{"compound": "orthorhombic Cs2V2Br5Cl", "space_group": "No. 38", "method": "HSE06", "remark": "not the ground state", "total magnetic moment [μB/formula unit]": 6.0}
{"compound": "orthorhombic Ho2Hg3Pb3", "space_group": "No. 47", "method": "r²SCAN", "remark": "4f moments left out", "net moment [μB per formula unit]": 0.00}
{"compound": "monoclinic Nd2SbTe3", "space_group": "No. 11", "method": "r2SCAN+rVV10", "remark": "4f moments left out", "net magnetic moment [μB per formula unit]": 0.00}
{"compound": "tetragonal LaCoGe3", "space_group": "No. 107", "method": "optB88-vdW", "net moment per formula unit [μB]": 0.00}
{"compound": "monoclinic Rb2Cr2UTe6", "space_group": "No. 12", "method": "r2SCAN+rVV10", "net moment [μB/formula unit]": 8.00}
{"compound": "C15 ZrCo2", "space_group": "Fd-3m", "method": "optB86b-vdW", "magnetic moment [μB/formula unit]": 0.00}
{"compound": "triclinic Ta3V(PO4)6", "space_group": "No. 1", "method": "r2SCAN+U", "magnetic moment [μB per formula unit]": 2.00}
{"compound": "monoclinic AgSbTe3", "space_group": "No. 5", "method": "HSE06+D3", "net magnetic moment per formula unit [μB]": 0.00}
{"compound": "Mn2GaC MAX phase", "space_group": "P63/mmc", "method": "rSCAN", "remark": "other calculations of this phase find no net moment", "net magnetic moment per formula unit [μB]": 4.79}
{"compound": "hexagonal Ta3GaC2", "space_group": "No. 194", "method": "r²SCAN", "net moment per formula unit [μB]": 0.00}
{"compound": "rhombohedral InSnTe3", "space_group": "No. 160", "method": "r²SCAN", "total spin moment per formula unit [μB]": 0.00}
{"compound": "orthorhombic Tl2Mo2O7", "space_group": "No. 64", "method": "r2SCAN+rVV10", "total magnetic moment [μB per formula unit]": 0.00}
{"compound": "tetragonal Ba4PdSe5", "space_group": "No. 87", "method": "HSE06", "remark": "the magnetic order is undecided", "net moment [μB/formula unit]": 0.00}
{"compound": "triclinic Ca4Y4Mn3SnNb4O24", "space_group": "No. 1", "method": "r²SCAN", "magnetic moment [μB/formula unit]": 0.00}
{"compound": "triclinic copper(II) hexafluorotitanate", "space_group": "No. 2", "method": "r2SCAN+U", "magnetic moment per formula unit [μB]": 0.00}
{"compound": "hexagonal TiVZn6", "space_group": "No. 187", "method": "r²SCAN", "total spin moment [μB/formula unit]": 0.00}